Computed values

cubic Mo3Cu in #223 by EAM (force field) -> longitudinal wave speed c_L in a polycrystal 5.881 km s⁻¹, polycrystalline transverse sound velocity 3.190 km s⁻¹, Debye temperature from elastic constants 425.1 K